Simulation summary

1. Rb2MnF6 (Fm-3m): r2SCAN+U+rVV10 conventional cell volume (36 atoms) 583.6 Å³, volume per atom 16.21 Å³
2. Ru2IrNi (Pmm2): DFT (PBE) volume of the unit cell 53.43 Å³, number of formula units Z 1
3. PtPa (Pm$\bar{3}$m, No. 221): DFT (PBE) unit-cell volume (Z = 1) 43.14 Å³
4. Ta6HfC7 (Immm): PET-OMAD-S (machine-learned potential) unit cell volume (28 atoms) 310.6 Å³
5. YP$_2$ (Pnma, No. 62): r2SCAN meta-GGA unit cell volume 228.6 Å³, number of formula units Z 4, volume per atom 19.05 Å³
6. TaK$_2$Cl$_6$ (Fm$\bar{3}$m, No. 225): MACE-MPA-0 (machine-learned potential) volume of the unit cell 1046 Å³, number of atoms in the cell 36
7. SnSiO4 (Cmmm): WC volume of the unit cell 119.4 Å³, number of formula units Z 2
8. La2ZnSiO6 (P4/mmm): MACE-MPA-0+D3(BJ) (machine-learned potential) conventional cell volume (10 atoms) 112.9 Å³
9. PdIn4 (Ccce): MACE-MPA-0 (machine-learned potential) conventional cell volume 489.9 Å³, number of formula units Z 4
10. Yb3Ni (Pnma): r2SCAN meta-GGA cell volume V (16 atoms) 416.6 Å³
11. InGa$_2$N$_3$ (P3m1, No. 156): TPSS unit cell volume 78.16 Å³, number of formula units Z 1, volume per atom 13.03 Å³
12. cubic perovskite CdTlCl$_3$: r2SCAN+rVV10 conventional cell volume (Z = 1) 136.9 Å³
13. Ag$_4$Lu (I4/m, No. 87): HSE03 cell volume V (10 atoms) 191.8 Å³
14. In$_3$Se$_2$S (Cm, No. 8): PET-OMat-S+D3(BJ) (machine-learned potential) unit cell volume (Z = 4) 678.8 Å³
15. HfPbO$_4$ (I4$_1$/a, No. 88): r2SCAN meta-GGA volume of the unit cell 288.5 Å³, number of formula units Z 4
16. MgPd$_5$ (C2/m, No. 12): DFT (PBEsol) conventional cell volume 177.1 Å³, number of atoms in the cell 12
17. Nb$_3$U (Fm$\bar{3}$m, No. 225): r2SCAN meta-GGA unit cell volume 301.8 Å³, number of formula units Z 4, volume per atom 18.86 Å³
18. OsSe$_4$ (C2/m, No. 12): DFT (PBEsol) unit cell volume 209.6 Å³, number of formula units Z 2
19. In$_4$NiCa (Cmcm, No. 63): r2SCAN meta-GGA unit cell volume (24 atoms) 536.9 Å³, volume per atom 22.37 Å³
20. CoSb$_3$ skutterudite: LAK unit-cell volume (Z = 8) 791.7 Å³
21. Ga$_3$AlO$_4$F$_4$ (P3m1, No. 156): PBEsol+D3 unit-cell volume 137.6 Å³, number of atoms in the cell 12
22. NaMnSe2 (Fd-3m): r2SCAN meta-GGA unit cell volume (Z = 16) 1354 Å³
23. V$_2$TiC$_2$ (R$\bar{3}$m, No. 166): r2SCAN meta-GGA volume of the conventional unit cell (hexagonal axes) 158.6 Å³, number of formula units Z 3, volume per atom 10.57 Å³
24. BiVLi$_2$O$_6$ (R3, No. 146): DFT (PBEsol) volume of the unit cell (hexagonal axes) 330.8 Å³, number of formula units Z 3
25. Zr$_4$SeS$_7$ (R3m, No. 160): HSE06 hybrid DFT cell volume (hexagonal axes) 865.5 Å³, number of formula units Z 3
26. Bi$_3$SbSe$_6$ (R3m, No. 160): PET-OMAD-S+D3(BJ) (machine-learned potential) unit cell volume (hexagonal axes) 783.9 Å³, number of atoms in the cell 30, volume per atom 26.13 Å³
27. SmKSe$_2$ (R$\bar{3}$m, No. 166): DFT (PBEsol) unit-cell volume (hexagonal axes, Z = 3) 354.6 Å³, volume per atom 29.55 Å³
28. CuTiB (P$\bar{3}$m1, No. 164): r2SCAN meta-GGA unit cell volume (6 atoms) 69.42 Å³
29. AlGaLa (P$\bar{6}$m2, No. 187): PET-OMat-S (machine-learned potential) unit cell volume (3 atoms) 73.95 Å³
30. AlCl3 (aluminium chloride) (C2/m, no. 12): RPBE unit cell volume 470.4 Å³, number of formula units Z 4, volume per atom 29.40 Å³
31. SiGeO4 (Cc): r2SCAN meta-GGA cell volume (24 atoms) 372.4 Å³
32. rock-salt LiBr (Fm$\bar{3}$m, No. 225): DFT (PBEsol) volume of the unit cell (Z = 4) 158.3 Å³